* Ba2Pd2TeSeO12 (C2): DFT (LDA) conduction-band effective mass 1.56 m0
* low-temperature monoclinic barium bismuthate (P21/c): DFT-r2SCAN conduction-band effective mass 0.26 m0
* C17H11Cl2N3O (P-1): r²SCAN+rVV10 conduction-band effective mass 4.90 m0
* C4H3AgN2O (P21/c): r²SCAN+rVV10 conduction-band effective mass 2.40 m0